| Compound | Symmetry | Method | Remark | Result |
|---|---|---|---|---|
| NiSiGe | F-43m | LAK | - | unit cell volume (Z = 4) 174.9 Å³ |
| CuAuSn$_8$ | #21 | r2SCAN | - | unit cell volume (Z = 2) 494.7 Å³ |
| HfZrTi2O8 | Cm | PBE | doubtful: the cell may not be fully relaxed | unit-cell volume 312.8 Å³; number of formula units Z 2 |
| Fe5CoTe6 | P-3m1 | PBE | - | unit-cell volume 221.1 Å³; number of atoms in the cell 12 |
| Cd$_5$HgSSe$_5$ | #156 | r2SCAN | - | unit cell volume (Z = 1) 341.6 Å³ |
| ScNi$_3$B$_2$ | #191 | r2SCAN | - | cell volume V 61.92 Å³; number of atoms in the cell 6 |
| TaVCr$_2$Co$_2$ | #38 | PBE | - | unit cell volume 301.9 Å³; number of atoms in the cell 24 |
| Mo | #225 | EAM (force field) | - | volume of the conventional unit cell (4 atoms) 69.90 Å³; volume per atom 17.47 Å³ |
| zinc-blende Si$_{0.5}$Ge$_{0.5}$ | - | r2SCAN | - | unit cell volume 170.5 Å³; number of atoms in the cell 8; volume per atom 21.31 Å³ |
| β1-Cu$_3$Al | #225 | EAM (force field) | - | volume of the conventional unit cell (Z = 4) 211.5 Å³ |
| Sc$_2$NBr$_2$ | #164 | r2SCAN+rVV10 | - | conventional cell volume (Z = 1) 94.35 Å³; volume per atom 18.87 Å³ |
| CdZn$_4$O$_5$ | #36 | r2SCAN | - | unit-cell volume 502.4 Å³; number of formula units Z 4 |
| CdHg$_3$SeS$_2$Te | #8 | r2SCAN+SOC | - | unit cell volume 459.9 Å³; number of formula units Z 2 |
| Hf$_6$FeZn$_2$ | #189 | r2SCAN | - | volume of the conventional unit cell (Z = 1) 172.1 Å³ |
| Rb$_2$CuAgZn$_2$Se$_4$ | #12 | MACE-MPA-0+D3(BJ) (machine-learned potential) | - | conventional cell volume (20 atoms) 526.4 Å³ |
| VPt$_4$Pd$_2$ | #12 | PBEsol | - | unit-cell volume (14 atoms) 202.9 Å³; volume per atom 14.49 Å³ |
| Rb$_4$IrO$_4$ | #12 | PBEsol | - | unit-cell volume 379.6 Å³; number of formula units Z 2 |
| Ta$_4$AuC$_2$As | #187 | r2SCAN | - | cell volume (Z = 1) 116.2 Å³ |
| antifluorite K$_2$Te | - | r2SCAN | - | unit cell volume 546.4 Å³; number of atoms in the cell 12; volume per atom 45.53 Å³ |
| CsCl-type PdIn | - | LAK | - | cell volume V (2 atoms) 37.53 Å³ |
| Ga$_6$N$_2$P$_2$SbAs | #1 | PET-MAD-S 1.6 (machine-learned potential) | - | cell volume (12 atoms) 220.1 Å³ |
| Sc$_6$Sb$_5$Te | #12 | r2SCAN | - | unit cell volume 610.3 Å³; number of atoms in the cell 24 |
| Ba3Ti2ZrO9 | Cmmm | PBE | - | volume of the conventional unit cell 411.3 Å³; number of formula units Z 2 |
| PbAl$_2$O$_4$ | #182 | LDA | - | volume of the unit cell (Z = 2) 190.7 Å³ |
| Bi$_3$Sb$_3$WO$_{12}$ | #146 | MS0 | - | volume of the unit cell (hexagonal axes, 57 atoms) 891.7 Å³ |
| Ba$_4$Bi$_3$ | #220 | PBEsol | - | unit cell volume 1152 Å³; number of formula units Z 4; volume per atom 41.15 Å³ |
| NaYMgCl$_6$ | #5 | r2SCAN+rVV10 | - | cell volume V 473.9 Å³; number of formula units Z 2 |
| ZrCuSn | P63mc | r2SCAN | - | volume of the conventional unit cell (6 atoms) 112.6 Å³ |
| Pd$_2$InGa | #225 | PBEsol | - | unit cell volume 254.0 Å³; number of formula units Z 4 |
| NbS$_2$ | #88 | HSE06 | - | unit-cell volume (Z = 32) 1953 Å³ |
| Ti$_2$Sn$_3$ | #43 | PET-OMat-S (machine-learned potential) | - | unit cell volume (40 atoms) 873.6 Å³; volume per atom 21.84 Å³ |
| PbSnS2 | Imma | MACE-MPA-0 (machine-learned potential) | - | unit-cell volume 837.4 Å³; number of atoms in the cell 32 |